Calculated properties

| crystal | space group | functional | remark | result |
|---|---|---|---|---|
| Zr2ON2 | P1, No. 1 | r²SCAN | signs depend on the cell's orientation | second harmonic generation (SHG) coefficient d32 0.66 pm/V; second harmonic generation (SHG) coefficient d14 0.50 pm/V; second harmonic generation (SHG) coefficient d31 0.21 pm/V; second harmonic generation (SHG) coefficient d16 0.04 pm/V |
| Cs3In5Cl12 | Im-3m | r2SCAN+rVV10 | - | enthalpy of formation -1.57 eV/atom |